{"compound": "HgCd2Se2S", "space_group": "Cmc21, no. 36", "system": "Cd-site Ni, in the growth that favours it most", "method": "r²SCAN+rVV10 with HSE06 band edges", "formation energy with Fermi level at valence band top (charge +2) [eV]": 0.98, "formation energy with Fermi level at valence band top (charge +1) [eV]": 0.43, "formation energy with Fermi level at valence band top (charge 0) [eV]": 0.69, "formation energy with Fermi level at valence band top (charge -1) [eV]": 2.15}
{"compound": "skutterudite Co2Ge3Te3", "system": "Te-site I, site 18f at 0.02 0.18 0.33, in the growth that favours it most", "method": "r²SCAN with HSE06 band edges", "remark": "further charges may be stable", "formation energy with Fermi level at valence band top (charge +1) [eV]": 1.07, "formation energy with Fermi level at valence band top (charge 0) [eV]": 2.15}
{"compound": "Mg2Mo3O8", "space_group": "P63mc, no. 186", "system": "Mg-site Dy, site 2b at 1/3 2/3 0.39, in the growth that favours it most", "method": "r²SCAN with HSE06 band edges", "remark": "further charges may be stable", "formation energy with Fermi level at valence band top (charge +1) [eV]": -0.68}
{"compound": "Sr2Al2O5", "space_group": "Ima2", "system": "N on O's site, site 8c at 0.14 0.05 0.49, in the growth that favours it most", "method": "r²SCAN with HSE06 band edges", "formation energy with Fermi level at valence band top (charge +1) [eV]": 1.10, "formation energy with Fermi level at valence band top (charge 0) [eV]": 1.91, "formation energy with Fermi level at valence band top (charge -1) [eV]": 3.88}
{"compound": "Ag2CdSnSe3S", "space_group": "Cm, no. 8", "system": "S-site F, in the growth that favours it most", "method": "r²SCAN+rVV10 with HSE06 band edges", "formation energy with Fermi level at valence band top (charge +1) [eV]": 0.73, "formation energy with Fermi level at valence band top (charge -1) [eV]": 2.09}
{"compound": "Ba3GeO5", "space_group": "I4/mcm", "system": "O vacancy, site 4c at 0 0 0, in the growth that favours it most", "method": "r²SCAN with HSE06 band edges", "remark": "further charges may be stable; The perfect crystal gains by a distortion that a defect or a carrier set off in another calculation, so it is probably unstable at 0 K, and these numbers are for the undistorted form", "formation energy with Fermi level at valence band top (charge +2) [eV]": -4.26, "formation energy with Fermi level at valence band top (charge +1) [eV]": -1.52, "formation energy with Fermi level at valence band top (charge 0) [eV]": 2.43}
{"compound": "Y3BiO7", "space_group": "P-1", "system": "F on O's site, site 2i at 0.45 0.36 0.66, in equilibrium with the phases into which the crystal would decompose", "method": "r²SCAN with HSE06 band edges", "formation energy with Fermi level at valence band top (charge +1) [eV]": -1.69}
{"compound": "KNaSmTaO5", "space_group": "P4/nmm, no. 129", "system": "K-site Ba, in the growth that favours it most", "method": "r²SCAN with HSE06 band edges", "remark": "further charges may be stable", "formation energy with Fermi level at valence band top (charge +1) [eV]": -3.00}
{"compound": "ordered ZnSe0.875S0.125", "space_group": "F-43m, no. 216", "system": "S on the Zn site, site 16e at 0.62 0.62 0.62, in the growth that favours it most", "method": "r²SCAN with HSE06 band edges", "remark": "further charges may be stable", "formation energy with Fermi level at valence band top (charge +2) [eV]": 2.04, "formation energy with Fermi level at valence band top (charge +1) [eV]": 1.96, "formation energy with Fermi level at valence band top (charge 0) [eV]": 2.29, "formation energy with Fermi level at valence band top (charge -1) [eV]": 3.87, "formation energy with Fermi level at valence band top (charge -2) [eV]": 5.47}
{"compound": "brannerite-type ZnV2O6", "system": "vanadium on the Zn site, in the growth that favours it most", "method": "r²SCAN with HSE06 band edges", "formation energy with Fermi level at valence band top (charge +3) [eV]": -5.68, "formation energy with Fermi level at valence band top (charge +2) [eV]": -3.98, "formation energy with Fermi level at valence band top (charge +1) [eV]": -2.01, "formation energy with Fermi level at valence band top (charge 0) [eV]": 0.82}
{"compound": "alpha-SnS", "system": "S-site N, in the growth that favours it most", "method": "r²SCAN+rVV10 with HSE06 band edges", "formation energy with Fermi level at valence band top (charge +1) [eV]": 3.05, "formation energy with Fermi level at valence band top (charge 0) [eV]": 2.65, "formation energy with Fermi level at valence band top (charge -1) [eV]": 2.65}
{"compound": "Pb5Ti5O14", "space_group": "P1, no. 1", "system": "O-site N, site 1a at 0.8 0.89 0.59, in the growth that favours it most", "method": "r²SCAN with HSE06 band edges", "remark": "further charges may be stable", "formation energy with Fermi level at valence band top (charge +1) [eV]": 0.75, "formation energy with Fermi level at valence band top (charge -1) [eV]": 1.92}